Crystal  Space group  Case  Method  Result
Eu2NiH6  I4/mmm  -  r2SCAN meta-GGA  width of hyperbolic range 0.36 eV; mean interband ε2 from 800 to 2500 nm 11
Mg3Zn3GeO8  C2/m  -  SevenNet-0 (machine-learned potential)  formation energy -1.98 eV per atom
MgCuAs  P4/nmm  temperature: 300 K  r2SCAN meta-GGA  lattice thermal conductivity within one 100 nm grain (a) 1.4 W/(m K); lattice thermal conductivity within one 100 nm grain (b) 1.4 W/(m K); lattice thermal conductivity within one 100 nm grain (c) 1.1 W/(m K)
Ba2Ga2As2P  C2/m  -  r²SCAN+rVV10  volume 26.7 Å³ per atom